When Ca3Ni5Si (P-3m1) is calculated with r2SCAN meta-GGA, the total spin moment is 0.00 μB/formula unit.
We ran r2SCAN meta-GGA on ZnBaPF (P4/nmm) and found that its total spin moment per formula unit is 0.00 μB.
We ran GGA-PBE on Ta2VSiC (Cmcm) and found that its total magnetic moment is 0.00 μB per formula unit.
When Mn2KPTe (I4mm) is calculated with r²SCAN+rVV10, the total magnetic moment is 0.00 μB/formula unit.
We ran r²SCAN+rVV10 on ScBiTe3 (P2/c) and found that its total magnetic moment per formula unit is 0.00 μ_B.
We ran GGA-PBE on PdCo5Fe4 (Cmmm) (remark: another spin order may be lower) and found that its magnetic moment is 19.41 μB/formula unit.
When FeMn3 (Immm) is calculated with r2SCAN meta-GGA, the total magnetic moment is 0.00 μB/formula unit.
We ran r²SCAN+rVV10 on Sn2OS3 (P6_3mc) and found that its total spin moment per formula unit is 0.00 μB.
When In3O4 (P-3) is calculated with r2SCAN meta-GGA, the magnetic moment is 0.00 μB/formula unit.
We ran r2SCAN meta-GGA on NiCo (R-3m) and found that its total magnetic moment per formula unit is 2.55 μB.
When BaZr4As6O24 (R-3) is calculated with r2SCAN meta-GGA, the total spin moment per formula unit is 0.00 μB.
When PdAgAu (Cmmm) is calculated with r2SCAN meta-GGA, the total spin moment per formula unit is 0.00 μB.
We ran r2SCAN meta-GGA on Be5MnTe6 (Cm) (remark: another spin order may be lower) and found that its magnetic moment per formula unit is 5.00 μB.
We ran r2SCAN meta-GGA on SrHgF3 (I4/mmm) and found that its magnetic moment is 0.00 μB/formula unit.
We ran r²SCAN+D4 on BiYTe3 (P2_1/m) and found that its net magnetic moment is 0.00 μB/formula unit.
We ran r2SCAN meta-GGA on MnPd6Ag3 (P21/m) and found that its magnetic moment is 0.00 μB per formula unit.